Ba$_{2}$PbTe$_{3}$ [P-3m1] by LDA → unit cell volume (Z = 1) 225.9 Å³, volume per atom 37.64 Å³
AgCd$_{2}$AlSe$_{4}$ [Cm] by PBEsol → unit cell volume (Z = 2) 417.3 Å³